First-principles data

| Compound | Space group | Functional | Result |
|---|---|---|---|
| TcKO₂F | I4₁/amd, no. 141 | r2SCAN+rVV10 | density 4.30 g/cm³; energy above competing phases 254 meV/atom; cohesive energy 4.80 eV/atom |
| BiInTi₆ | Pm-3, no. 200 | GGA-PBE | net magnetic moment 0.1 μB/atom |